Computed values

Crystal  Space group  Functional  Result
Co1 Cu1 Ga2 Ir2 Ti2  P4̄m2  MACE-MPA-0 (machine-learned potential)  volume of the conventional unit cell 111.7 Å³; number of atoms in the cell 8
Mg1 O8 Si1 Sn1 Zn3  R3m  r²SCAN  volume of the unit cell (hexagonal axes, 42 atoms) 443.9 Å³
Cd1 S8 Zn7  P3m1  r²SCAN  cell volume V (16 atoms) 324.3 Å³; volume per atom 20.27 Å³
Pt5AuSi  P4/mmm  r²SCAN  unit cell volume 109.9 Å³; number of formula units Z 1; volume per atom 15.70 Å³
Ca2CoIrO6  P21/c  HSE  unit-cell volume 229.4 Å³; number of formula units Z 2
Ag2 Bi1 Li1 Ni1 O5  Cmcm  r2SCAN+U  cell volume (80 atoms) 1082 Å³
CaGaN  P4/nmm  r²SCAN  unit cell volume (Z = 2) 95.10 Å³
Hf1 N2 Zr1  R3m  GGA-PBEsol  unit cell volume (hexagonal axes) 176.1 Å³; number of formula units Z 3